First-principles data

NbWS3Se, Bi_Se in a sheet, 1 out of 6
functional: r2SCAN-L
remark: doubtful
work function: 5.78 eV

orthorhombic MgZrCo (space group #63)
functional: DFT (r2SCAN)
remark: With all its spins parallel, the crystal lies 15 meV per spin above this order in r2SCAN, which is far less than in the model. So its spins don't follow the model, and none of these values can be relied on
Neel temperature: 243 K
mean field temperature: 348 K
Curie Weiss temperature: 109 K

scheelite-type yttrium orthovanadate
functional: DFT (r2SCAN)
percent change of axes for 1 percent of volume (a): 0.29
percent change of axes for 1 percent of volume (c): 0.42

InAlAs2(110)/NbC interface
functional: r2SCAN with HSE06 band edges
remark: this method failed a lab check: a barrier's change between two contacts on one III–V crystal; this method failed a lab check: a barrier's change between two nitrides or other such compounds on Si or Ge
electron barrier: 0.15 eV
hole barrier: 1.21 eV

tetragonal ordered W0.5Mo1.5Nb (space group #123)
functional: DFT (PBEsol)
formation energy: -0.10 eV per atom

orthorhombic HfZr2GeO8 (space group #35)
functional: HSE06+BSE
binding energy of the lowest direct exciton: 0.469 eV
refractive index at 589 nm with excitons: 2.131

monoclinic KCeGeS4 (space group #4)
functional: r2SCAN+rVV10
hole mass (along b): 32 m_e

hexagonal Zr3RhPdAuZn3 (space group #174)
functional: DFT (r2SCAN)
formation energy: -0.63 eV per atom

hexagonal CaGa2As2 (space group #194)
functional: r2SCAN + SOC
remark: The undoped crystal's own electrons and holes change the coefficient by 10 μV/K or more up to 10¹⁸ per cm³ at 600 K and up to 10¹⁹ at 900 K, and the second set's often at heavier doping and lower temperature too. Those values hang on the gap, and on giving electrons and holes the same relaxation time. r2SCAN usually makes a gap too narrow. HSE06 gives these bands a gap of 0.47 eV
undoped Seebeck coefficient (a, 300 K): -174 μV/K
undoped Seebeck coefficient (a, 600 K): -148 μV/K
undoped Seebeck coefficient (a, 900 K): -161 μV/K
undoped Seebeck coefficient (c, 600 K): 160 μV/K
undoped Seebeck coefficient (c, 900 K): 128 μV/K

OsZr on top of a-HfSiO4
functional: r2SCAN with HSE06 band edges
remark: a learned potential made the glass; doubtful
hole barrier: 4.896 eV

verneite (Na2Ca3Al2F14)
functional: DFT (r2SCAN)
mean Bader charge (Na): 0.91 e
mean Bader charge (Ca): 1.70 e
mean Bader charge (Al): 2.63 e
mean Bader charge (F): -0.87 e

hexagonal La(SH)3 (space group #176)
functional: DFT (r2SCAN)
mean Bader charge (La): 2.00 e
mean Bader charge (H): -0.05 e
mean Bader charge (S): -0.61 e